Within r2SCAN, Mn2FeAl (Imm2, no. 44) is found to have a volume of 12.9 Å³/atom. Sr4CaF10 (I4/m) was studied in r2SCAN, where its field gradient Vzz (Sr) equals 0.90 ×10²¹ V/m², its field gradient's asymmetry (Sr) equals 0.84, its quadrupole coupling size (Sr) equals 6.64 MHz, its highest NQR line (Sr) equals 1.04 MHz, its field gradient Vzz (Ca) equals 0.021 ×10²¹ V/m² and its field gradient's asymmetry (Ca) equals 0.00.